Simulation summary

With DFT (PBEsol), we obtain for Ge$_2$O$_8$TiZr [Cmm2] a unit cell volume of 251.4 Å³, a number of formula units Z of 2 and a volume per atom of 10.48 Å³.
Calculations on AlMgY [P6$_3$/mmc] with SOGGA yield a volume of the conventional unit cell (Z = 2) of 133.3 Å³ and a volume per atom of 22.22 Å³.
With DFT (r2SCAN), we obtain for GeMg$_{56}$N$_{48}$Si$_7$ [F222] a unit cell volume (448 atoms) of 5089 Å³ and a volume per atom of 11.36 Å³.
With DFT (r2SCAN), we obtain for aluminium phosphate (AlPO$_4$) [I$\bar{4}$] a cell volume V (Z = 2) of 184.1 Å³.
Calculations on trinickel silicide (Ni$_3$Si) [Pm$\bar{3}$m] with hybrid DFT (HSE06) yield a unit cell volume of 41.47 Å³, a number of atoms in the cell of 4 and a volume per atom of 10.37 Å³.
Calculations on tetragonal TlAlBi₂ [No. 123] with PET-OMAD-S (machine-learned potential) yield a volume of the unit cell of 109.5 Å³ and a number of formula units Z of 1.
Calculations on CaO$_4$Ti$_2$ [Pnma] with r2SCAN+U yield a cell volume (Z = 4) of 310.2 Å³.
Calculations on BaHfO$_6$SrTi [F$\bar{4}$3m] with DFT (r2SCAN) yield a unit cell volume of 529.1 Å³, a number of formula units Z of 4 and a volume per atom of 13.23 Å³.
With rVV10, we obtain for HfS$_2$Se$_2$Ti [C2/m] a unit cell volume of 272.3 Å³, a number of formula units Z of 2 and a volume per atom of 22.69 Å³.
Calculations on AsGe$_2$PRu$_4$Sr$_2$ [Amm2] with DFT (LDA) yield a unit cell volume of 358.2 Å³ and a number of atoms in the cell of 20.
With DFT (PBEsol), we obtain for CdSn$_4$Te$_5$ [I4/mmm] a volume of the conventional unit cell of 604.3 Å³, a number of atoms in the cell of 20 and a volume per atom of 30.21 Å³.
Calculations on Au$_2$HfRh [P4/mmm] with hybrid DFT (HSE06) yield a unit-cell volume of 67.78 Å³, a number of atoms in the cell of 4 and a volume per atom of 16.94 Å³.
Calculations on HgIn2Se4 [Aem2] with DFT (PBEsol) yield a unit-cell volume of 788.6 Å³, a number of formula units Z of 4 and a volume per atom of 28.16 Å³.
Calculations on tetragonal Na₂AuN₃ [No. 139] with DFT (r2SCAN) yield a cell volume (Z = 4) of 334.8 Å³.
Calculations on SiGe5 [I-4m2] with DFT (r2SCAN) yield a cell volume V of 267.6 Å³ and a number of atoms in the cell of 12.
With HSE06+D3(BJ), we obtain for silicon carbide (SiC) [Cmmm] a volume of the conventional unit cell of 112.9 Å³ and a number of atoms in the cell of 8.
Calculations on NdGdCu2O2S2 [P4mm] with DFT (r2SCAN) yield a unit cell volume of 127.0 Å³ and a number of formula units Z of 1.
With r2SCAN+D3(BJ), we obtain for CaHfO$_8$V$_2$ [I$\bar{4}$m2] a unit cell volume (24 atoms) of 296.6 Å³ and a volume per atom of 12.36 Å³.
Calculations on C$_4$CoO$_4$Rb [I$\bar{4}$] with PET-OMat-S (machine-learned potential) yield a unit cell volume of 386.5 Å³ and a number of formula units Z of 2.
With DFT (r2SCAN), we obtain for As$_3$Ga$_7$NP$_3$ [R3m] a unit cell volume (hexagonal axes, 42 atoms) of 840.0 Å³ and a volume per atom of 20.00 Å³.
Calculations on cadmium sulphide (CdS) [P6$_3$mc] with DFT (LDA) yield a volume of the unit cell of 293.0 Å³, a number of formula units Z of 6 and a volume per atom of 24.42 Å³.
Calculations on Al4P3Sb [I-42m] with PET-OMat-S (machine-learned potential) yield a cell volume V (16 atoms) of 366.0 Å³.
With DFT (r2SCAN), we obtain for Sc4BAs2 [I4/mmm] a volume of the unit cell of 275.6 Å³ and a number of formula units Z of 2.
With r2SCAN+D4, we obtain for monoclinic indium monoselenide a unit-cell volume (Z = 4) of 218.0 Å³ and a volume per atom of 27.25 Å³.